[AM05] monoclinic Y₂GaCu₃O₆ in C2/m (remark: doubtful: it includes the strain energy of another functional's geometry): energy of mixing from YCuO2 and GaCuO2 in the R-3m structure = 57.75 meV/atom